First-principles data

PtS₂ in R-3m, no. 166, small hole polaron
functional: r2SCAN+rVV10
remark: no self-trapped carrier was found
trapping energy: 0.00 eV

KNa2O(OH) in I4mm, self-trapped hole
functional: DFT (r2SCAN)
trapping energy: 0.74 eV
energy level above the valence band maximum: 1.63 eV
energy cost of the lattice distortion: 0.89 eV
hopping barrier: 0.05 eV

Cu₂MgSiTe₃S in Cm, no. 8, small hole polaron
functional: r2SCAN+rVV10
remark: no self-trapped carrier was found
trapping energy: 0.00 eV

Cu₂SiS₃ in Cmc2₁, no. 36, self-localized electron
functional: DFT (r2SCAN)
trapping energy: 0.08 eV
depth of the level below the bottom of the conduction band: 0.58 eV
energy cost of the lattice distortion: 0.50 eV
hopping barrier: 0.08 eV

BaYAgSe₃ in Cmcm, no. 63, small hole polaron
functional: r2SCAN+rVV10
remark: no self-trapped carrier was found
trapping energy: 0.00 eV

ordered Hf₀.₇₅Zr₀.₂₅S₂ in R-3m, no. 166, small hole polaron
functional: r2SCAN+rVV10
remark: no self-trapped carrier was found
trapping energy: 0.00 eV

BaYCuTe₂Se in Cmcm, no. 63, self-localized electron
functional: r2SCAN+rVV10
remark: no self-trapped carrier was found
trapping energy: 0.00 eV

double perovskite Sr₂DyNbO₆, self-localized electron
functional: DFT (r2SCAN)
trapping energy: 0.33 eV
depth of the level below the bottom of the conduction band: 1.20 eV
energy cost of the lattice distortion: 0.87 eV

LiCuCO₃ in P2₁/c, no. 14, small hole polaron
functional: DFT (r2SCAN)
trapping energy: 0.42 eV
energy level above the valence band maximum: 0.95 eV
energy cost of the lattice distortion: 0.53 eV

HfSiO4 in I41/amd, self-trapped hole
functional: DFT (r2SCAN)
trapping energy: 0.36 eV
energy level above the valence band maximum: 1.36 eV
energy cost of the lattice distortion: 1.00 eV

Mg3(BO3)2 in Pnnm, self-trapped electron
functional: DFT (r2SCAN)
remark: the carrier may be free
trapping energy: 1.39 eV
depth of the level below the bottom of the conduction band: 4.31 eV
energy cost of the lattice distortion: 2.92 eV

Al11O15N in P1, self-trapped hole
functional: DFT (r2SCAN)
trapping energy: 1.19 eV
energy level above the valence band maximum: 2.61 eV
energy cost of the lattice distortion: 1.42 eV
hopping barrier: 0.42 eV